Calculated properties

Calculations on Sc<sub>2</sub>Se<sub>3</sub> (space group P2<sub>1</sub>/m, No. 11) (at a temperature of 300 K) with r²SCAN+rVV10 yield a median v<sub>g</sub> (heat carriers, highest-κ direction) of 1.7 km/s and a median heat-carrier lifetime in the most thermally conductive direction of 10 ps.
With DFT (r2SCAN), we obtain for SnAl<sub>2</sub>Si<sub>2</sub> (space group Amm2, No. 38) a formation energy from the elements of 0.1 eV per atom.
With r²SCAN+rVV10, we obtain for Mn<sub>7</sub>As<sub>3</sub> (space group P4/nmm, No. 129) a volume per atom of 15 Å^3/atom.
Calculations on PtFeGe<sub>2</sub> (space group Pmc2<sub>1</sub>, No. 26) (double counting: fixed, bands: pbesol, kelvin: 600) with PBEsol+DMFT at 600 K with a fixed double counting yield a relative DMFT spectral weight of the magnetic ions at the poorer gap edge (taken as 0 for no gap or a gap set by a wide band) of 0.00 %.
With hybrid DFT (HSE06), we obtain for Co<sub>2</sub>Ir<sub>3</sub>W(110) surface (space group C2/m, No. 12) (film thickness 5.1 Å) a theoretical VBM–CBM gap of 0.0 eV.
Calculations on CoZnON (space group P4/nmm, No. 129) (at a temperature of 300 K) with DFT (r2SCAN) yield an a-axis lattice thermal conductivity of a single 100 nm grain of 12 W/m·K, a phonon thermal conductivity in the b direction inside one 100 nm grain of 12 W/m·K and a single-grain lattice thermal conductivity κ<sub>l</sub> (c axis, 100 nm grain) of 5.2 W/m·K.
With HSE06 with spin–orbit coupling, we obtain for mobile electrons in MoV<sub>2</sub>O<sub>8</sub> (space group Cmm2, No. 35) a maximum PF/τ at 300 K with a Seebeck coefficient of at least 100 μV/K in magnitude of 8.3 ×10¹⁰ W/(m K² s).
With DFT (r2SCAN), we obtain for Na2HfTeO6 (space group R-3) an electron density-of-states effective mass of 1.1 m_0, a conduction band effective density of states N<sub>c</sub> at 300 K of 2.9e+19 cm⁻³, an energy offset of the second conduction band from the first of 2.58 eV, a hole mass of 3.4 m_0, an effective hole mass for density of states calculations of 6.4 m_0 and a N<sub>V</sub> (300 K) of 4e+20 cm⁻³.
With hybrid DFT (HSE06), we obtain for K<sub>2</sub>Te<sub>2</sub>O<sub>5</sub> (space group P2<sub>1</sub>/c, No. 14) a theoretical VBM–CBM gap of 4.6 eV.
Calculations on Pm-3m PaIr3(100) on Fm-3m ScSb(100) with r²SCAN+rVV10 yield an interfacial work of separation of 4.31 J m-2, a closest atomic contact across the interface of 2.75 Å and a ΔΦ (PaIr<sub>3</sub> relative to ScSb) of 0.86 eV.
Calculations on MnSnGeO6 (space group P42nm) with r²SCAN+U yield a maximum local moment m<sub>max</sub> of 2.64 Bohr magnetons, a J<sub>s</sub> of 0.38 T and an E(lowest non-FM order) − E(FM) of 1 meV per magnetic atom.
With PET-OMAD-S (machine-learned potential), we obtain for AlIn<sub>4</sub>PSb<sub>4</sub> (space group R3m, No. 160) a formation energy from the elements of -0.1 eV per atom.
Calculations on AuCaSr (space group I4mm, No. 107) with DFT (r2SCAN) yield an average volume of strontium atoms by Bader partitioning of 25.5 Å^3, an average volume of calcium atoms by Bader partitioning of 27.1 Å^3 and an average volume of gold atoms by Bader partitioning of 45.0 Å^3.
Calculations on Mo replacing Si (Mo<sub>Si</sub>) in Si<sub>36.36</sub>N<sub>18.18</sub>O<sub>45.45</sub> glass (averaged over sites) with hybrid DFT (HSE06) (remark: this method failed its lab check in oxides; a learned potential made the glass; HSE06 spreads holes too much in silica) yield an effective electron–electron correlation energy U (charge state +1) of 2.03 eV and an effective electron–electron correlation energy U (charge state 0) of 1.96 eV.
Calculations on Fm-3m CdF<sub>2</sub>(111) grown on R-3m CdCl<sub>2</sub>(0001) with r²SCAN+rVV10 with HSE06 band edges yield a valence band offset ΔE<sub>v</sub> (positive if lower in CdCl<sub>2</sub>) of -0.0616 eV and a conduction band offset ΔE<sub>c</sub> (positive if lower in CdCl<sub>2</sub>) of 0.301 eV.
Calculations on GaCo<sub>2</sub>LiSe<sub>4</sub> (space group I-42m, No. 121) with WC (remark: doubtful) yield a hole conductivity effective mass (directional harmonic mean) of 2.028 m_0.